DFT results

r²SCAN+U run on tetragonal Al2O6W (P4_2/mnm) finished: static dielectric constant = 18.6
r2SCAN run on tetragonal AlO4RbSi (I-4), on the lattice of KAlSiO4 finished: mean distance to the nearest neighbour = 1.802 Å, mean distance from the Rb site to its 4 nearest neighbours = 2.846 Å